r2SCAN+rVV10 run on tetragonal bismuth oxyfluoride (001) covered by cubic calcium oxide (100) finished: work of separation = 0.624 J/m², shortest distance across = 2.34 Å, interface dipole = -1.23 eV
r2SCAN+rVV10 run on hexagonal magnesium(0001) covered by tetragonal CoPt(101) finished: work of separation = 2.98 J/m², shortest distance across = 2.51 Å, contact potential = 1.15 eV
r2SCAN+rVV10 run on tetragonal zirconium silicate (110) covered by tetragonal manganese(II) fluoride (101) finished: work of separation = 1.40 J/m², shortest distance across = 1.97 Å, interface dipole = -1.33 eV
r2SCAN+rVV10 run on silicon carbide (100) [F-43m] covered by orthorhombic chromium monoboride (010) (remark: this method failed a lab check: work of separation) finished: work of separation = 4.91 J/m²